DFT results

Formula	Functional	Density ρ [g/cc]	Formation energy with respect to competing phases [meV/atom]	Cohesive energy (E_coh) [eV atom⁻¹]	Electronic density of states at the Fermi level N(E_F) [per eV per atom]
L12 SnMg3	r2SCAN	3.60	51	2.24	0.34